1. C14 Fe₂Hf: r²SCAN B0 150 GPa
2. HgICl₂ in P-1: r2SCAN+rVV10 shifted to the HSE06 gap direct absorption edge (α = 10 μm⁻¹) 0.70 eV
3. cadmium indium uranium chloride (CdIn₂UCl₈) in P2/m: r2SCAN+U shifted to the HSE06 gap refractive index extrapolated to infinite wavelength 1.87, ion-clamped dielectric constant 3.51, 589 nm refractive index 1.95, long-wavelength Δn 0.099, birefringence at 589 nm 0.102, direct absorption edge (α = 1 μm⁻¹) 2.82 eV
4. sodium cadmium gallium telluride (NaCd₂GaTe₄) in I-42m: r2SCAN+rVV10 m* of holes parallel to the (001) plane 0.70 m₀, effective mass of holes in the c direction 0.35 m₀
5. Ni-Au-In compound NiAuIn₂ in P-3m1: r²SCAN N(EF) with SOC 0.40 per eV per atom
6. HfTa2Ru3 in P4/mmm: r²SCAN wavelength of the dip in R(λ) 690 nm, reflectance at the local minimum of the reflection spectrum 42 %
7. RbMnBr3 in P63/mmc: r2SCAN+U+rVV10 Weiss temperature -117 K
8. plutonium tin bromide (PuSnBr₆) in C2/m: HSE06 calculated Eg 0.51 eV